{"formula": "diamond cubic Si", "case": "pressurized to 1.5 GPa", "xc": "SCC-DFTB (tight binding)", "computed band-gap energy [eV]": 1.4, "lab value": "Si (Fd-3m) at ambient pressure: band gap = 1.11 eV (300 K)"}